DFT results

r2SCAN meta-GGA gives AuLa₂Si (P2₁/m, no. 11) a cell volume per atom of 27.3 Å³/atom.
r2SCAN shifted to the HSE06 gap gives BaInO₆Os (P312, no. 149) a calculated onset–gap separation (E_onset − E_gap) of 0.15 eV, an optical absorption edge at 10 μm⁻¹ (direct transitions only) of 1.64 eV, a direct optical absorption coefficient α at λ = 589 nm of 11 per μm and an ideal solar cell efficiency for a 0.5 μm thick absorber with direct absorption only of 25.4 %.
r2SCAN meta-GGA predicts that Cr₂FeSe₄ (C2/m, no. 12) (remark: without LO-TO splitting) has a top zone-centre optical mode of 286 cm-1.
r2SCAN meta-GGA predicts that Al₂O₇Sm₂Sr (I4/mmm, no. 139) (absolute temperature 600 K) has an intragranular κ_lat along the a axis (grain size 100 nm) of 3.8 W/(m K), an intragrain lattice thermal conductivity along b for a grain size of 100 nm of 3.8 W/(m K) and a phonon thermal conductivity in the c direction inside one 100 nm grain of 2.7 W/(m K).
r2SCAN meta-GGA gives Fe₄HfIr (F4̄3m, no. 216) a real part of the dielectric constant at a wavelength of 633 nm of -5.2 and an ε2 at 633 nm of 30.
HSE06 with spin–orbit coupling predicts that positive charge carriers (holes) in AsAuBa₂ (Fm3̄m, no. 225) has a maximum PF/τ at 300 K of 38 ×10¹⁰ W/(m K² s), a maximum PF/τ at 600 K of 99 ×10¹⁰ W/(m K² s) and a maximum PF/τ at 900 K of 150 ×10¹⁰ W/(m K² s).
DFT-LDA predicts that Sb_Te (next to 3 Al) in ordered Ga₀.₇₅Al₀.₂₅Te₀.₂₅Se₀.₇₅ (P3m1, no. 156) (1 of 6 replaced) (remark: doubtful: it includes the strain energy of another functional's geometry) has a substitution energy E_sub of 1.35 eV.
r2SCAN+rVV10 gives Cl₁₀Cs₃ORu₂ (I4/mmm, no. 139) a Cs 5p electron count per atom (filled states) of 6.0, an EF-referenced center of mass of the occupied Cs 5p partial DOS of -6.74 eV, a Ru 4d electron count per atom (filled states) of 6.1, an EF-referenced center of mass of the occupied Ru 4d partial DOS of -3.82 eV, an O 2p electron count per atom (filled states) of 4.5 and an EF-referenced center of mass of the occupied O 2p partial DOS of -5.37 eV.
DFT (PBEsol) predicts that BaO₆SnW (P312, no. 149) (in the unit cell of SrSnWO₆) has a softest optical mode frequency at q = 0 (negative if unstable) of 65.15 cm-1, an average ε∞ of 4.326, a directionally averaged long-wavelength refractive index of 2.080 and a refractive index difference ne − no of -0.263.
DFT (PBEsol) predicts that HfCoSn (P-62m) has a formation energy per atom of -0.51 eV/atom.
HSE06 hybrid DFT predicts that Cl on O's site in amorphous Y2O3 (mean over sites) (remark: this method failed its lab check; a learned potential made the glass; only 1 of 6 sites gave a value) has an effective Hubbard U in charge state 0 of -0.18 eV.
r2SCAN with spin–orbit coupling gives positive charge carriers (holes) in Se₂TbTl (R3̄m, no. 166) a Seebeck coefficient S at T = 600 K and doping concentration 1e+18 cm⁻³ of 428 uV/K, a Seebeck coefficient S at T = 600 K and doping concentration 1e+19 cm⁻³ of 237 uV/K and a Seebeck coefficient S at T = 600 K and doping concentration 1e+20 cm⁻³ of 88 uV/K.
r2SCAN+rVV10 gives AtBr₃Cs₄ (Cmmm, no. 65) a formation energy relative to the convex hull of 54 meV/atom, a D_calc of 4.05 g/cc and a heat of formation with spin-orbit effects included of -1.866 eV/atom.
r2SCAN meta-GGA gives CoSi on Si(110), with segregated Te an interface energy of 1.71 J m⁻².
r2SCAN meta-GGA gives hexagonal perovskite Ba₃LaO₉Ru₂ a formation energy per atom of -2.45 eV/atom.
r2SCAN meta-GGA predicts that NaLiZnPbSe4 (Pc) (remark: doubtful) has a low-frequency dielectric constant of 9.5.
HSEsol gives CaCu₂Se₄Si (I4̄2m, no. 121) a softest optical mode frequency at q = 0 (negative if unstable) of 38.36 cm-1.
r2SCAN meta-GGA gives AgGaTe₂ (I4/mcm, no. 140) an average DOS within approximately ±0.2 eV of the Fermi level of 0.123 states/eV per atom.
r2SCAN meta-GGA gives GaGe₄Pt₃Y₂ (P4̄m2, no. 115) a real part of the dielectric constant at a wavelength of 633 nm of 2.8 and an ε2 at 633 nm of 19.
DFT-LDA predicts that CuGaI4 (I-4) has a rigidity modulus of 10 GPa and a Young's modulus E of 26 GPa.
r2SCAN meta-GGA gives Hf₃Mg₃NiPd₅ (Cmm2, no. 35) (at 4 GPa) a cell volume per atom of 16.5 Å³/atom.
rVV10 gives CsCl-type ClH₄N (P4̄3m, no. 215) a shear modulus of a randomly oriented polycrystal of 15.0 GPa, a Young's modulus of a randomly oriented polycrystal of 38.5 GPa, a ν (polycrystalline) of 0.279, a stiffness matrix element C11 of 49.4 GPa, a stiffness matrix element C12 of 18.7 GPa and a stiffness matrix element C13 of 18.7 GPa.
DFT (PBEsol) gives BaRaSe₃Sr (C2/m, no. 12) (remark: doubtful: it relaxed to a cell whose proportions differ from the given one's by over 8%) a speed of sound (longitudinal, polycrystalline) of 3.584 km/s, a speed of sound (shear waves, polycrystal) of 2.046 km/s and a θD from the mean sound velocity of 208.2 K.
r2SCAN+rVV10 predicts that C₁₃H₁₂Cl₂O₅ (P2₁, no. 4) has a C 2p electron count per atom (filled states) of 2.6, a C 2p-band center vs. VBM (occupied states) of -5.40 eV, a H 1s electron count per atom (filled states) of 0.6, a H 1s-band center vs. VBM (occupied states) of -5.83 eV, an O 2p electron count per atom (filled states) of 4.4 and an O 2p-band center vs. VBM (occupied states) of -4.62 eV.